compound, symmetry, theory, energy of formation [eV per atom]
Sc₂Al, P6₃/mmc, HSE06+D3, -0.39